Crystal, Symmetry, Method, Remark, Result
AgIn4AlTe8, P-42m, r2SCAN+rVV10 and r2SCAN, -, stiffness coefficient c11 43.5 GPa; stiffness coefficient c12 25.4 GPa; stiffness coefficient c13 22.9 GPa; stiffness coefficient c33 39.4 GPa; stiffness coefficient c44 18.9 GPa; stiffness coefficient c66 22.5 GPa
Nb4NiGe, P4/mcc, r2SCAN meta-GGA, -, stiffness coefficient c11 317 GPa; stiffness coefficient c12 124 GPa; stiffness coefficient c13 132 GPa; stiffness coefficient c33 334 GPa; stiffness coefficient c44 114 GPa; stiffness coefficient c66 109 GPa
SrMn3P2, C2/m, r2SCAN meta-GGA, -, stiffness coefficient c44 42.3 GPa; stiffness coefficient c55 19.2 GPa; stiffness coefficient c66 52.7 GPa; stiffness coefficient c15 12.8 GPa; stiffness coefficient c25 8.2 GPa; stiffness coefficient c35 26.8 GPa
ScHf2Rh4Zn, R-3m, r2SCAN meta-GGA, elastically unstable, stiffness coefficient c11 250 GPa; stiffness coefficient c12 172 GPa; stiffness coefficient c13 134 GPa; stiffness coefficient c33 281 GPa; stiffness coefficient c44 13.9 GPa; stiffness coefficient c14 -41.9 GPa
Mo2Pd8Cu, C2/m, r2SCAN meta-GGA, -, stiffness coefficient c11 303 GPa; stiffness coefficient c12 173 GPa; stiffness coefficient c13 117 GPa; stiffness coefficient c22 258 GPa; stiffness coefficient c23 173 GPa; stiffness coefficient c33 304 GPa
ordered MgTe0.5Se0.5, I-42d, r2SCAN+rVV10, -, stiffness coefficient c11 55.8 GPa; stiffness coefficient c12 38.6 GPa; stiffness coefficient c13 38.7 GPa; stiffness coefficient c33 55.4 GPa; stiffness coefficient c44 22.2 GPa; stiffness coefficient c66 21.7 GPa
CaLaRu6B4, Pmmm, r2SCAN meta-GGA, -, stiffness coefficient c44 64.9 GPa; stiffness coefficient c55 108 GPa; stiffness coefficient c66 106 GPa
K2UBr5, Pnma, r2SCAN+U, -, stiffness coefficient c11 26.4 GPa; stiffness coefficient c12 12.4 GPa; stiffness coefficient c13 8.7 GPa; stiffness coefficient c22 39.3 GPa; stiffness coefficient c23 14.5 GPa; stiffness coefficient c33 28.5 GPa
LiMgAlF6, P321, r2SCAN meta-GGA, -, stiffness coefficient c11 159 GPa; stiffness coefficient c12 53.7 GPa; stiffness coefficient c13 56.7 GPa; stiffness coefficient c33 129 GPa; stiffness coefficient c44 55.1 GPa; stiffness coefficient c14 8.2 GPa
LaCo2B2N, I4/mmm, r2SCAN meta-GGA, -, stiffness coefficient c11 312 GPa; stiffness coefficient c12 168 GPa; stiffness coefficient c13 152 GPa; stiffness coefficient c33 284 GPa; stiffness coefficient c44 82.9 GPa; stiffness coefficient c66 158 GPa
La2YScO6, P21/c, r2SCAN meta-GGA, -, stiffness coefficient c46 5.4 GPa
Hg5I2, C2/m, r2SCAN+rVV10, -, stiffness coefficient c44 7.9 GPa; stiffness coefficient c55 8.1 GPa; stiffness coefficient c66 7.5 GPa; stiffness coefficient c15 2.7 GPa; stiffness coefficient c25 -0.3 GPa; stiffness coefficient c35 -1.1 GPa
cobalt monoboride, Pnma, r2SCAN meta-GGA, -, stiffness coefficient c44 228 GPa; stiffness coefficient c55 163 GPa; stiffness coefficient c66 174 GPa
cesium iron pyrophosphate, P21/c, r2SCAN+U, -, stiffness coefficient c46 -1.1 GPa
RhOF, Pmmn, r2SCAN+rVV10, -, stiffness coefficient c11 293 GPa; stiffness coefficient c12 39.7 GPa; stiffness coefficient c13 41.9 GPa; stiffness coefficient c22 449 GPa; stiffness coefficient c23 21.6 GPa; stiffness coefficient c33 77.9 GPa
YSbF8, P21/m, r2SCAN meta-GGA, -, stiffness coefficient c11 55.8 GPa; stiffness coefficient c12 28.9 GPa; stiffness coefficient c13 29.4 GPa; stiffness coefficient c22 99.6 GPa; stiffness coefficient c23 35.6 GPa; stiffness coefficient c33 87.4 GPa
barium tantalum oxynitride, P4/mmm, r2SCAN meta-GGA, -, stiffness coefficient c11 380 GPa; stiffness coefficient c12 110 GPa; stiffness coefficient c13 104 GPa; stiffness coefficient c33 447 GPa; stiffness coefficient c44 132 GPa; stiffness coefficient c66 128 GPa
Sr2MnAsO6, I4/m, r2SCAN+U, -, stiffness coefficient c16 0.4 GPa
MnMoF6, P-1, r2SCAN+U, -, stiffness coefficient c44 34.8 GPa; stiffness coefficient c55 33.2 GPa; stiffness coefficient c66 23.8 GPa; stiffness coefficient c14 -17.6 GPa; stiffness coefficient c15 -2.6 GPa; stiffness coefficient c16 -0.4 GPa
MnTe6O13, R-3, r2SCAN+U, -, stiffness coefficient c15 -5.2 GPa
CaScIrO6, P-31c, r2SCAN meta-GGA, -, stiffness coefficient c11 216 GPa; stiffness coefficient c12 109 GPa; stiffness coefficient c13 68.0 GPa; stiffness coefficient c33 98.1 GPa; stiffness coefficient c44 50.4 GPa; stiffness coefficient c15 12.8 GPa
POF, P21, r2SCAN+rVV10 and r2SCAN, -, stiffness coefficient c11 22.0 GPa; stiffness coefficient c12 0.7 GPa; stiffness coefficient c13 4.0 GPa; stiffness coefficient c22 48.4 GPa; stiffness coefficient c23 11.0 GPa; stiffness coefficient c33 21.5 GPa
CuGaZrTe3, P21/m, r2SCAN+rVV10, -, stiffness coefficient c46 0.8 GPa
Sc4RhPdCu2, R-3m, r2SCAN meta-GGA, -, stiffness coefficient c11 173 GPa; stiffness coefficient c12 84.9 GPa; stiffness coefficient c13 82.0 GPa; stiffness coefficient c33 176 GPa; stiffness coefficient c44 42.2 GPa; stiffness coefficient c14 -4.2 GPa